Calculated properties

DFT-r2SCAN gives Cu6AmO8Cl (Fm-3m) a mean atomic volume of 12.4 A^3/atom.

DFT-HSE06 predicts that migration of the In interstitial in 4H-SiC (q=+1) has a migration energy barrier E_m parallel to the (0 0 1) plane of 3.33 eV.

DFT-r2SCAN predicts that ScLuO3 (P6_3cm) (remark: signs depend on the cell's orientation) has a nonlinear optical coefficient d33 of 1.10 pm/V and a nonlinear optical coefficient d31 of -0.46 pm/V.

r2SCAN+rVV10 gives Ag4RbCl7 (Immm) a mean atomic volume of 23.7 A^3/atom.